Computed values

AlCuSO (P2/m, monoclinic) was studied in MACE-MPA-0 (machine-learned potential), where its unit-cell volume (8 atoms) equals 107.9 Å³. Ru2Co2NiAl5 (R-3m) was studied in r2SCAN meta-GGA, where its unit cell volume (hexagonal axes, 30 atoms) equals 364.8 Å³. KPbHS2 (R3m) was studied in r²SCAN+rVV10, where its cell volume (hexagonal axes) equals 361.2 Å³ and its number of formula units Z equals 3. Within OFR2, ZrBaSiO$_5$ (C2/c, monoclinic) is found to have a conventional cell volume of 455.2 Å³ and a number of formula units Z of 4. InCd$_5$La$_3$ (P$\bar{6}$2m, hexagonal) was studied in DFT (PBEsol), where its unit cell volume equals 230.9 Å³ and its number of atoms in the cell equals 9. Within r2SCAN meta-GGA, MgAg$_2$GeTe$_4$ (I$\bar{4}$, tetragonal) is found to have a unit-cell volume of 511.2 Å³ and a number of atoms in the cell of 16. Sc2Sb2Se3Te3 (Imm2) was studied in PET-OMat-S (machine-learned potential), where its volume of the unit cell equals 564.7 Å³, its number of formula units Z equals 2 and its volume per atom equals 28.24 Å³. Within r²SCAN+rVV10, RuLiKBr$_6$ (P312, trigonal) is found to have a volume of the conventional unit cell of 272.7 Å³ and a number of atoms in the cell of 9. Within OFR2, RhV$_3$Ti$_2$ (R$\bar{3}$m, rhombohedral) is found to have a unit cell volume (hexagonal axes, 18 atoms) of 262.8 Å³ and a volume per atom of 14.60 Å³. MnAuO$_2$ (R$\bar{3}$m, rhombohedral) was studied in PET-OMat-S (machine-learned potential), where its conventional cell volume (hexagonal axes) equals 158.8 Å³ and its number of atoms in the cell equals 12. Li2SnSTe2 (P3m1) was studied in r2SCAN meta-GGA, where its conventional cell volume equals 144.5 Å³, its number of formula units Z equals 1 and its volume per atom equals 24.09 Å³. Within DFT-LDA, SrCaSn2N4 (P4mm) is found to have a volume of the unit cell of 125.1 Å³, a number of formula units Z of 1 and a volume per atom of 15.64 Å³.